Compound; Space group; Case; Functional; Remark; Result
stannite CdCu2SiTe4; -; Te vacancy; r2SCAN+rVV10 with HSE06 band edges; -; "no. of unpaired electrons for defect charge 0 0.00; no. of unpaired electrons for defect charge -1 1; no. of unpaired electrons for defect charge -2 0.00"
RhSbS3; Pnma, No. 62; Rh vacancy; r2SCAN with HSE06 band edges; further charges may be stable; "no. of unpaired electrons for defect charge +1 0.00; no. of unpaired electrons for defect charge 0 1; no. of unpaired electrons for defect charge -1 0.00; no. of unpaired electrons for defect charge -3 0.00"
MgN2H6Cl2; C2/m, No. 12; Cl vacancy; r2SCAN+rVV10 with HSE06 band edges; The perfect crystal gains by a distortion that a defect or a carrier set off in another calculation, so it is probably unstable at 0 K, and these numbers are for the undistorted form; "no. of unpaired electrons for defect charge +1 0.00; no. of unpaired electrons for defect charge 0 1; no. of unpaired electrons for defect charge -1 0.00"
w-BN; P63mc, No. 186; Be-for-B substitution; r2SCAN with HSE06 band edges; further charges may be stable; "no. of unpaired electrons for defect charge 0 1; no. of unpaired electrons for defect charge -1 0.00"
kyanite-type Al2GeO5; P-1, No. 2; Mg-for-Al substitution, site 2i at 0.45 0.71 0.7; r2SCAN with HSE06 band edges; further charges may be stable; "no. of unpaired electrons for defect charge 0 1; no. of unpaired electrons for defect charge -1 0.00"
SmI3O9; P21/c, No. 14; O vacancy, site 4e at 0.23 0.21 0.83; r2SCAN with HSE06 band edges; further charges may be stable; "no. of unpaired electrons for defect charge +2 0.00; no. of unpaired electrons for defect charge +1 1; no. of unpaired electrons for defect charge 0 0.00"
La2O4; C2/m, No. 12; Cl-for-O substitution, site 4i at 0.43 0 0.57; r2SCAN with HSE06 band edges; -; "no. of unpaired electrons for defect charge +1 0.00; no. of unpaired electrons for defect charge 0 1; no. of unpaired electrons for defect charge -1 0.00"
In4Sc2O9; P-3c1, No. 165; In vacancy, site 4d at 1/3 2/3 0.02; r2SCAN with HSE06 band edges; further charges may be stable; "no. of unpaired electrons for defect charge +3 0.00; no. of unpaired electrons for defect charge +2 1; no. of unpaired electrons for defect charge +1 2; no. of unpaired electrons for defect charge -2 1; no. of unpaired electrons for defect charge -3 0.00"
HfCs2F6; P-3m1, No. 164; S-for-F substitution; r2SCAN with HSE06 band edges; further charges may be stable; "no. of unpaired electrons for defect charge +3 0.00; no. of unpaired electrons for defect charge +1 0.00; no. of unpaired electrons for defect charge 0 1; no. of unpaired electrons for defect charge -1 0.00"
BaCa2Si3O9; P-1; Li on Ca's site, site 2i at 0.27 0.22 0.49; r2SCAN with HSE06 band edges; further charges may be stable; "no. of unpaired electrons for defect charge 0 1; no. of unpaired electrons for defect charge -1 0.00"
ordered Hf0.5Ti0.5O2; P-1, No. 2; Al-for-Hf substitution; r2SCAN with HSE06 band edges; -; "no. of unpaired electrons for defect charge +3 0.00; no. of unpaired electrons for defect charge +2 1; no. of unpaired electrons for defect charge +1 0.00; no. of unpaired electrons for defect charge -1 0.00"
2H-WSe2; -; Sc-for-W substitution; r2SCAN+rVV10 with HSE06 band edges; further charges may be stable; no. of unpaired electrons for defect charge -2 1
Zn2MgO3; Imm2, No. 44; Zn vacancy; r2SCAN with HSE06 band edges; -; "no. of unpaired electrons for defect charge -1 1; no. of unpaired electrons for defect charge -2 0.00"
zinc blende Ge0.5Si0.5; -; Cd-for-Ge substitution; r2SCAN with HSE06 band edges; -; "no. of unpaired electrons for defect charge 0 2; no. of unpaired electrons for defect charge -1 1; no. of unpaired electrons for defect charge -2 0.00"
In2GeS4; Pnma, No. 62; As-for-Ge substitution; r2SCAN with HSE06 band edges; -; "no. of unpaired electrons for defect charge +1 0.00; no. of unpaired electrons for defect charge 0 1"
AcBi3S6; P21/m; Mn on Bi's site, site 2e at 0.34 0.25 0.9; r2SCAN+rVV10 with HSE06 band edges; further charges may be stable; "no. of unpaired electrons for defect charge +1 3; no. of unpaired electrons for defect charge 0 4; no. of unpaired electrons for defect charge -1 5"
stannite ZnCu2GeSe4; I-42m, No. 121; Zn vacancy; r2SCAN with HSE06 band edges; further charges may be stable; "no. of unpaired electrons for defect charge 0 0.00; no. of unpaired electrons for defect charge -1 1; no. of unpaired electrons for defect charge -2 0.00"
ordered Sr0.5Ca0.5Te0.5Se0.5; R3m, No. 160; Fe-for-Ca substitution; r2SCAN+rVV10 with HSE06 band edges; -; "no. of unpaired electrons for defect charge +1 5; no. of unpaired electrons for defect charge 0 4; no. of unpaired electrons for defect charge -1 3"
Ag2InGaTe2Se2; C2; Se vacancy; r2SCAN+rVV10 with HSE06 band edges; -; "no. of unpaired electrons for defect charge +2 0.00; no. of unpaired electrons for defect charge 0 0.00; no. of unpaired electrons for defect charge -1 1"
GaInZnO4; R3m, No. 160; Mn-for-Zn substitution; r2SCAN with HSE06 band edges; -; "no. of unpaired electrons for defect charge +3 2; no. of unpaired electrons for defect charge +2 3; no. of unpaired electrons for defect charge +1 4; no. of unpaired electrons for defect charge 0 5"
CdIn4As4Se; R3m; Cd vacancy; r2SCAN+rVV10 with HSE06 band edges; further charges may be stable; "no. of unpaired electrons for defect charge -1 1; no. of unpaired electrons for defect charge -2 0.00"
AlZn2CuS4; I-42m, No. 121; Cu-on-Zn antisite defect; r2SCAN with HSE06 band edges; further charges may be stable; "no. of unpaired electrons for defect charge 0 1; no. of unpaired electrons for defect charge -1 0.00"
BaTe; P63/mmc, No. 194; Na-for-Ba substitution; r2SCAN+rVV10 with HSE06 band edges; further charges may be stable; "no. of unpaired electrons for defect charge 0 1; no. of unpaired electrons for defect charge -1 0.00"
V2Te2O9; P21/c, No. 14; N-for-O substitution, site 4e at 0.19 0.64 0.95; r2SCAN with HSE06 band edges; -; "no. of unpaired electrons for defect charge +3 0.00; no. of unpaired electrons for defect charge +2 1; no. of unpaired electrons for defect charge +1 0.00; no. of unpaired electrons for defect charge -1 0.00"
RbZn2BO3Cl2; R32, No. 155; Be-for-B substitution; r2SCAN with HSE06 band edges; further charges may be stable; "no. of unpaired electrons for defect charge 0 1; no. of unpaired electrons for defect charge -1 0.00"
K2NiF4-type SnBa2O4; -; K-for-Ba substitution; r2SCAN with HSE06 band edges; further charges may be stable; "no. of unpaired electrons for defect charge 0 1; no. of unpaired electrons for defect charge -1 0.00"
Ta3La2O8S2; Pnnm, No. 58; Ta vacancy, site 4e at 0 0 0.29; r2SCAN with HSE06 band edges; Its formation energy is below zero at every Fermi level, so either the crystal takes up this defect in bulk, or a competing phase that would limit it isn't listed; "no. of unpaired electrons for defect charge +1 0.00; no. of unpaired electrons for defect charge 0 1; no. of unpaired electrons for defect charge -1 0.00; no. of unpaired electrons for defect charge -2 1; no. of unpaired electrons for defect charge -3 0.00"
La2O2Se; P-3m1, No. 164; Se-on-O antisite defect; r2SCAN with HSE06 band edges; -; "no. of unpaired electrons for defect charge +1 1; no. of unpaired electrons for defect charge 0 0.00; no. of unpaired electrons for defect charge -1 1"
ordered In0.75Al0.25P; P-43m, No. 215; P-on-In antisite defect; r2SCAN with HSE06 band edges; -; "no. of unpaired electrons for defect charge +2 0.00; no. of unpaired electrons for defect charge +1 1; no. of unpaired electrons for defect charge 0 0.00; no. of unpaired electrons for defect charge -1 1"
Ba7ZrB6O18; R-3, No. 148; Co-for-Zr substitution; r2SCAN with HSE06 band edges; -; "no. of unpaired electrons for defect charge 0 1; no. of unpaired electrons for defect charge -2 3; no. of unpaired electrons for defect charge -3 4"
K4B10O19H4; C2/c, No. 15; O self-interstitial; r2SCAN with HSE06 band edges; -; "no. of unpaired electrons for defect charge 0 0.00; no. of unpaired electrons for defect charge -1 1; no. of unpaired electrons for defect charge -2 0.00"
HgZn3Se4; Pmn21; Fe on Zn's site, site 2a at 0 0.83 0.49; r2SCAN+rVV10 with HSE06 band edges; further charges may be stable; "no. of unpaired electrons for defect charge +1 5; no. of unpaired electrons for defect charge 0 4"